Simulation summary

Pd2CuF11 in Ibam, #72
functional: r2SCAN+rVV10
spin polarisation at Fermi level: 98 %